Simulation summary

* Sr12RhAu6 (space group R-3, rhombohedral): r²SCAN Sr-4d N(E_F) per eV per Sr atom 0.44, Rh-4d N(E_F) per eV per Rh atom 0.092, Au-5d N(E_F) per eV per Au atom 0.019
* SrNiCoF6 (space group P-31c, trigonal): r2SCAN+U rms thermal displacement of F atoms parallel to c at 298 K 0.136 Å, u_rms,⊥c(F, 298 K) 0.121 Å
* Sc2S2IBr (space group Pmm2, orthorhombic): r2SCAN+rVV10 calculated minimum vertical band gap in the presence of SOC 1.97 eV
* Ba7Zr(BO3)6 (space group R-3, rhombohedral), boron vacancy (V_B): HSE06 (+2/+1) CTL above the VBM 0.37 eV, (+2/+1) CTL below the CBM 5.37 eV, (+1/0) CTL above the VBM 1.40 eV, (+1/0) CTL below the CBM 4.34 eV, (0/-1) CTL above the VBM 2.23 eV, (0/-1) CTL below the CBM 3.51 eV
* InGeS3 (space group C2/m, monoclinic), electron transport: r2SCAN+SOC (remark: The undoped crystal's own electrons and holes change the coefficient by 10 μV/K or more up to 10¹⁸ per cm³ at 900 K, and the second set's often at heavier doping and lower temperature too. Those values hang on the gap, and on giving electrons and holes the same relaxation time. r2SCAN usually makes a gap too narrow. HSE06 gives these bands a gap of 1.41 eV) Seebeck coefficient α for a doping density of 1e+18/cm³ at 600 K -557 μV/K, Seebeck coefficient α for a doping density of 1e+19/cm³ at 600 K -361 μV/K, Seebeck coefficient α for a doping density of 1e+20/cm³ at 600 K -180 μV/K, Seebeck coefficient α for a doping density of 1e+21/cm³ at 600 K -45 μV/K
* HoCu4Ag (100) surface (space group F-43m, cubic), terminated by a half-occupied layer of Ag over 2 Cu: r²SCAN specific surface energy 1.5 J/m^2
* CaYZn4 (space group Immm, orthorhombic): r²SCAN single-crystal elastic constant C44 38.5 GPa, single-crystal elastic constant C55 42.1 GPa, single-crystal elastic constant C66 38.1 GPa
* calcium tellurate (CaTeO4) (space group P2/c, monoclinic): r²SCAN elastic shear modulus 52 GPa, modulus of elasticity 134 GPa
* Ti2IrGa (space group F-43m, cubic): r²SCAN μ_Ir -0.11 μB
* LaSc3O6 (space group R3, rhombohedral): SG4 mean electronic dielectric constant ε_∞ 4.919, isotropically averaged refractive index n(λ → ∞) 2.218, n_e − n_o -0.082
* BaSi(BO3)2 (space group R-3, rhombohedral), at 300 K: r²SCAN lattice thermal conductivity 7.8 W/m·K, lattice thermal conductivity without isotope scattering 7.8 W/m·K, lattice thermal conductivity κ_L for 100 nm grains 5.7 W/m·K, lattice thermal diffusivity 3.5 mm²/s, constant-volume volumetric heat capacity ρc_v 2.24 MJ/(m³ K), heat-capacity-weighted phonon–phonon linewidth in per cent of frequency 1.6
* CuAl7 (space group P4/mmm, tetragonal): HSE06 calculated energy band gap 0.0 eV
* CdS (space group P63mc), O on S's site, site 2b at 1/3 2/3 0.44, in the growth that favours it most: r2SCAN+rVV10 with HSE06 band edges defect formation energy at mid-gap 0.51 eV
* BaSr3Ni (space group I4mm, tetragonal): r2SCAN+rVV10 calculated energy band gap 0.0 eV
* amorphous Ta52Zr48 oxide: r²SCAN (remark: a learned potential made the glass) static relative permittivity 20.596
* cubic scandia, oxygen vacancy neighboring hydrogen at an interstitial site (V_O–H_i): HSE06 (remark: the atom fills the vacancy) binding energy E_b for E_F at midgap (positive means attraction) 0.97 eV, binding energy E_b for neutral defects (positive means attraction) 3.21 eV